Simulation summary

We ran BSE on r2SCAN on fergusonite yttrium niobate (space group #15) and found that its O K-edge linear dichroism is 2.23 Mb and its BSE core-exciton binding energy of the first O K-edge peak is 2.0 eV.